Simulation summary

With HSE06 + spin-orbit coupling, we obtain for holes in LiCa2SiN3 (P21/c) a Seebeck coefficient at 300 K (doping 1e+18 per cm³) of 741 μV/K, a Seebeck coefficient at 300 K (doping 1e+19 per cm³) of 543 μV/K, a Seebeck coefficient at 300 K (doping 1e+20 per cm³) of 346 μV/K and a Seebeck coefficient at 300 K (doping 1e+21 per cm³) of 154 μV/K.
With r²SCAN with HSE06 band edges, we obtain for N on O's site in Sc11Nb3O24 (P1) (site 1a at 0.44 0.84 0.76, in the growth that favours it most) a formation energy with Fermi level in mid gap of 2.00 eV.
With DFT (r2SCAN), we obtain for Sn3Se3S (P21/m) a formation energy of -0.4 eV/atom.
With r²SCAN + spin-orbit coupling, we obtain for conduction electrons in Ba3P6O6N8 (P-3) a Seebeck coefficient at 300 K (doping 1e+18 per cm³) of -616 μV/K, a Seebeck coefficient at 300 K (doping 1e+19 per cm³) of -419 μV/K, a Seebeck coefficient at 300 K (doping 1e+20 per cm³) of -235 μV/K and a Seebeck coefficient at 300 K (doping 1e+21 per cm³) of -85 μV/K.
Measurements on LuVO4 (I41/amd) find a thermal conductivity of 9.77 W/(m K) (zircon type, along c). Calculations on zircon-type lutetium vanadate with Boltzmann equation in r²SCAN yield a ratio of the best direction's lattice thermal conductivity to the worst's at 300 K by the Boltzmann equation in r2SCAN of 1.21, a lattice thermal conductivity in its worst direction at 300 K by the Boltzmann equation in r2SCAN of 6.44 W/(m K), a mean width of the phonons, as a share of their frequency, in r2SCAN at 300 K of 2.3 % and a mean lattice thermal conductivity at 300 K by the Boltzmann equation in r2SCAN of 6.88 W/(m K).
With a model fitted to full electron-phonon transport (PBEsol, on bands fitted to HSE06's, with spin-orbit coupling), we obtain for rhombohedral perovskite BiAlO3 a best power factor with electrons, as a mean over directions, by a model fitted to full matrix elements of 6.7 μW/(cm K²).
Calculations on Hf2FePtBi2 (I-42d) with hybrid DFT (HSE06) yield a calculated band gap of 0.7 eV.
With DFT-PBEsol, we obtain for trihafnium tetranitride (Pnma) (remark: without LO-TO splitting) a highest zone-center phonon of 786 cm-1.
Calculations on CsNa2Sc3Se6 (Cm) with DFT (r2SCAN) (remark: without LO-TO splitting) yield a highest zone-center phonon of 286 cm-1.
With DFT (r2SCAN), we obtain for Fe2PtO (C2) a resistivity times mean free path along worst axis of 44.0 ×10⁻¹⁶ Ω m² and a spin polarisation of current of 41 %.
Calculations on Li5MgHf18N24 (P-3m1) (wavelength: 633, thickness: 10) with DFT-PBEsol yield a contrast of the reflectance between polarisations at 633 nm of 0 points, a mean absorption of a small sphere in water from 400 to 700 nm of 6.4 μm² per μm³, a mean absorption of a small sphere in water from 700 to 1350 nm of 31.2 μm² per μm³ and a mean ε2 of the transitions between bands from 800 to 2500 nm of 0.3.
Calculations on Pb3Zn2S2Te3 (Cm) with hybrid DFT (HSE06) yield a calculated band gap of 1.0 eV.
Calculations on CaF2-type nickel disilicide (+2% uniaxial strain along [110]) with GFN1-xTB (tight binding) yield an energy relative to the unstrained cell of 0.204 meV/atom and a uniaxial stress, positive in tension of 0.326 GPa.
With DFT (r2SCAN), we obtain for CeNp5S6 (C2/m) a formation energy of -2.1 eV/atom.
With DFT (r2SCAN), we obtain for RbKNa2SeS (Imm2) a density of 2.738 g/cm³, a mean distance to the nearest neighbour of 3.004 Å, a lattice constant a of 6.684 Å, a lattice constant b of 6.703 Å, a lattice constant c of 15.25 Å and a mean distance from Se to its 4 nearest neighbours of 2.910 Å.
With r²SCAN + spin-orbit coupling, we obtain for holes in alpha-Y2Si2O7 (P-1) (remark: The holes are so heavy that they may hop rather than move in bands, which the calculation assumes) a Seebeck coefficient at 600 K (doping 1e+18 per cm³) of 762 μV/K, a Seebeck coefficient at 600 K (doping 1e+19 per cm³) of 564 μV/K, a Seebeck coefficient at 600 K (doping 1e+20 per cm³) of 366 μV/K and a Seebeck coefficient at 600 K (doping 1e+21 per cm³) of 168 μV/K.
With r²SCAN+rVV10 with HSE06 band edges, we obtain for a Se-on-Te antisite defect (Se_Te) in Cu3Ga3Te4Se2 (C2) (site 4c at 0.08 0.75 0.09, in the growth that favours it most) a formation energy with Fermi level at valence band top (charge 0) of -0.01 eV.
Calculations on Pd3Te2(130) (Cmcm) (terminated by Pd over Te) with DFT (r2SCAN) yield an outer atoms move out from slab middle (Pd) of -1.05 Å.
With DFT (r2SCAN), we obtain for the Ga-Y pair (Ga_Al–Y_Al) in w-aluminium nitride a binding energy (positive if they attract) (Ga_Al(0) + Y_Al(+1) → Ga_Al–Y_Al(+1)) of 0.01 eV and a binding energy (positive if they attract) (Ga_Al(0) + Y_Al(0) → Ga_Al–Y_Al(0)) of -0.01 eV.
With r²SCAN+rVV10, we obtain for stannite Cu2HgSnTe4(001) a surface energy of 0.4 J/m2.
With PBEsol + spin-orbit coupling, we obtain for ZrCuSn2 (P4/nmm) a superconducting temperature at other mu star (0.10) of 1.0 K and a superconducting temperature at other mu star (0.16) of 0.24 K.
With r²SCAN+rVV10, we obtain for RbBaAg2Te4 (I4mm) a wavelength (dip in reflectance) of 550 nm and a reflectance (dip in reflectance) of 12 %.
Calculations on a chemically disordered alloy of Ga0.745Al0.255As (F-43m) with hybrid DFT (HSE06) yield a calculated band gap with spin-orbit coupling of 1.61 eV and a calculated gap bowing of 0.19 eV.
In the lab, CuBr (F-43m) shows a band gap of 3.08 eV (direct). With HSE06+D3, we obtain for gamma-CuBr (F-43m) a calculated band gap of 2.2 eV.